First-principles data

r2SCAN+rVV10 run on K1 Sb1 Zn1 (P6_3/mmc, #194) finished: hot-electron cooling rate −dE/dt from polar LO-phonon emission = 0.223 eV/ps, polar optical phonon (POP) emission time τem for hot electrons = 50.8 fs, effective mass m* of hot electrons = 0.111 mₑ, power loss per hot hole to polar phonons = 0.420 eV/ps, hot-hole polar optical phonon emission time = 26.5 fs, hot-hole effective mass = 0.393 mₑ